SrMgO2 in Pnma / r2SCAN / cell volume: 221.0 Å³ / number of formula units Z: 4
W2Mo3 in C2/m / EAM (force field) / cell volume V (10 atoms): 158.2 Å³
Ag2CdSiS4 in Pmn21 / r²SCAN+rVV10 / unit cell volume (16 atoms): 350.1 Å³
Mg2IrO4 in P2/m / PBEsol (remark: doubtful) / conventional cell volume (7 atoms): 73.64 Å³
InGa3NSb3 in Cm / r2SCAN / unit cell volume: 370.2 Å³ / number of atoms in the cell: 16 / volume per atom: 23.14 Å³
NbPtMo2Se8 in Pmm2 / r²SCAN+D3(BJ) / cell volume V: 251.6 Å³ / number of atoms in the cell: 12
zinc-blende aluminum phosphide in F-43m / PBEsol / unit cell volume: 163.8 Å³ / number of formula units Z: 4 / volume per atom: 20.47 Å³
HfZr3Pd4Ge4 in Pm / PET-OMat-S+D3(BJ) (machine-learned potential) / conventional cell volume: 200.6 Å³ / number of formula units Z: 1 / volume per atom: 16.72 Å³